compound & space group & functional & result \\
\hline
TlBi4In6GaS18 & Pm & HSE06+D3 & cell volume 665.7 Å³; number of atoms in the cell 30; volume per atom 22.19 Å³ \\
Na3FrI4 & No. 65 & r2SCAN+D3(BJ)-ATM & volume of the unit cell 641.5 Å³; number of atoms in the cell 16; volume per atom 40.10 Å³ \\
TiTaC2 & No. 166 & PET-OMAD-S (machine-learned potential) & volume of the unit cell (hexagonal axes, Z = 3) 125.0 Å³ \\
CaH2S2 & No. 164 & r2SCAN+rVV10 & unit-cell volume (Z = 1) 94.92 Å³; volume per atom 18.98 Å³ \\
PbRaLi2Se4 & No. 121 & HSE06 hybrid DFT & volume of the conventional unit cell 459.8 Å³; number of atoms in the cell 16 \\
YGaN2 & No. 115 & LAK & unit cell volume (Z = 1) 60.26 Å³ \\
Zn3Hg2MgS6 & No. 156 & MACE-MPA-0+D3(BJ) (machine-learned potential) & cell volume 264.4 Å³; number of atoms in the cell 12 \\
SrLi4P2 & No. 166 & DFT (PBEsol) & unit cell volume (hexagonal axes) 363.7 Å³; number of atoms in the cell 21; volume per atom 17.32 Å³ \\
Ga6N2P3As & P3m1 & DFT (PBEsol) & unit cell volume 209.3 Å³; number of atoms in the cell 12 \\
ZrZnN & No. 51 & r2SCAN meta-GGA & unit cell volume 997.6 Å³; number of formula units Z 26 \\
HgSi2O5 & No. 1 & r2SCANh & unit cell volume (8 atoms) 136.2 Å³ \\
ordered Zr0.5Ti0.5As & No. 187 & PET-OMat-S (machine-learned potential) & conventional cell volume 152.2 Å³; number of atoms in the cell 8 \\
Co5NiAl2 & I4/mmm & DFT (PBEsol) & cell volume V (16 atoms) 175.6 Å³; volume per atom 10.97 Å³ \\
InKGe2O6 & No. 15 & MACE-MPA-0 (machine-learned potential) & unit cell volume (40 atoms) 560.4 Å³; volume per atom 14.01 Å³ \\
Ir2Fe & No. 11 & DFT (PBEsol) & cell volume V 78.79 Å³; number of formula units Z 2 \\
In4SeS5 & Cm & rVV10 & unit-cell volume 485.5 Å³; number of formula units Z 2 \\
GaAlP2 & P-4m2 & GFN1-xTB (tight binding) & unit cell volume 87.66 Å³; number of formula units Z 1 \\
HgGe4Si3O12 & No. 173 & HSE06 hybrid DFT & cell volume V (40 atoms) 808.0 Å³ \\
PbLi2GeSeS3 & No. 8 & DFT (PBEsol) & cell volume 336.0 Å³; number of formula units Z 2 \\
Hf6C5 & No. 12 & r2SCAN meta-GGA & volume of the conventional unit cell 300.1 Å³; number of formula units Z 2; volume per atom 13.64 Å³ \\
NiCoYAs2 & No. 129 & SOGGA & unit cell volume 151.3 Å³; number of atoms in the cell 10; volume per atom 15.13 Å³ \\
In3Mg & No. 69 & HSE12s & cell volume (16 atoms) 396.2 Å³ \\
TaHf2C2 & No. 166 & HSEsol & unit cell volume (hexagonal axes) 207.5 Å³; number of formula units Z 3 \\
NaLaAsI & P4/mmm & DFT-LDA & cell volume (4 atoms) 117.2 Å³ \\
GaAlBP3 & Imm2 & DFT (PBEsol) & conventional cell volume 205.4 Å³; number of formula units Z 2; volume per atom 17.12 Å³ \\
ZnNaP & No. 194 & LAK & unit cell volume (Z = 2) 121.8 Å³ \\
PdFeAs & No. 129 & r2SCAN-L & unit-cell volume 85.62 Å³; number of formula units Z 2; volume per atom 14.27 Å³ \\
SbInS3 & No. 11 & DFT (PBEsol) & volume of the unit cell 241.5 Å³; number of formula units Z 2 \\
GaCa3P & No. 62 & r2SCAN+rVV10 & cell volume V (Z = 4) 545.0 Å³; volume per atom 27.25 Å³ \\
potassium plumbite & No. 8 & r2SCAN meta-GGA & unit cell volume (Z = 2) 226.2 Å³ \\
nickel & - & DFT (PBEsol) & unit cell volume 41.60 Å³; number of atoms in the cell 4 \\
tetragonal cadmium phosphide & - & rVV10 & volume of the conventional unit cell 992.8 Å³; number of atoms in the cell 40; volume per atom 24.82 Å³ \\